Computed values

## Mg2CuZn3 in P63/mmc
r²SCAN, from the optical spectrum results
conduction-electron plasma energy: 6.53 eV

## RhMg2SrBa in Pmmn, No. 59
r²SCAN, from the optical spectrum results
conduction-electron plasma energy: 2.84 eV

## HgNa3 in Fm-3m, No. 225
r²SCAN, from the optical spectrum results
conduction-electron plasma energy: 5.28 eV

## PdMgCa in Pnma, No. 62
r²SCAN, from the optical spectrum results
conduction-electron plasma energy: 4.56 eV

## YBi2Te in P4/nmm
r²SCAN+rVV10, from the optical spectrum results
conduction-electron plasma energy: 5.76 eV

## Zr2MgS4 in P2/m, No. 10, wavelength: 633, thickness: 10
PBEsol, from the optical spectrum results
conduction-electron plasma energy: 3.80 eV

## AlCuMg in F-43m, No. 216, wavelength: 250, thickness: 10
PBEsol, from the optical spectrum results
conduction-electron plasma energy: 8.14 eV

## TaBa2S4 in I4/mmm, No. 139
r²SCAN+rVV10, from the optical spectrum results
conduction-electron plasma energy: 2.78 eV

## IrRh4Sc in C2/m, No. 12
r²SCAN, from the optical spectrum results
conduction-electron plasma energy: 5.09 eV

## Cu3Te2Se in Cmcm, No. 63
r²SCAN+rVV10, from the optical spectrum results
conduction-electron plasma energy: 3.10 eV

## Ta2Si2C3P2 in P-3m1, No. 164
r²SCAN+rVV10, from the optical spectrum results
conduction-electron plasma energy: 2.20 eV

## Cd3Li2 in P4/mbm, No. 127
r²SCAN, from the optical spectrum results
conduction-electron plasma energy: 6.02 eV

## Sn3Sb2Te3 in P4/mmm, No. 123
r²SCAN, from the optical spectrum results
conduction-electron plasma energy: 2.04 eV

## Pt2CaSi2 in I4/mmm, No. 139, wavelength: 633, thickness: 10
PBEsol, from the optical spectrum results
conduction-electron plasma energy: 5.15 eV

## Th2B in R-3m
r²SCAN, from the optical spectrum results
conduction-electron plasma energy: 4.53 eV

## MoPtGe in Pnma
r²SCAN, from the optical spectrum results
conduction-electron plasma energy: 2.67 eV

## SnCd6Sc2C in R-3m, No. 166, wavelength: 600, thickness: 10
PBEsol, from the optical spectrum results
conduction-electron plasma energy: 4.58 eV

## Pt2ZrSc in P-3m1, No. 164, wavelength: 633, thickness: 10
PBEsol, from the optical spectrum results
conduction-electron plasma energy: 3.13 eV

## NbSbS2 in R-3m, No. 166, wavelength: 633, thickness: 10
r²SCAN, from the optical spectrum results
conduction-electron plasma energy: 5.63 eV

## ThCaB4C4 in P4/m, No. 83, wavelength: 532, thickness: 10
PBEsol, from the optical spectrum results
conduction-electron plasma energy: 3.81 eV

## Ni2CaP2 in I4/mmm, No. 139
r²SCAN, from the optical spectrum results
conduction-electron plasma energy: 4.69 eV

## Pd2MgY in Fm-3m, No. 225
r²SCAN, from the optical spectrum results
conduction-electron plasma energy: 6.30 eV

## Th2BiN2 in I4/mmm, No. 139, wavelength: 633, thickness: 10
PBEsol, from the optical spectrum results
conduction-electron plasma energy: 3.92 eV

## BiTl2K in Fm-3m, No. 225
r²SCAN, from the optical spectrum results
conduction-electron plasma energy: 2.17 eV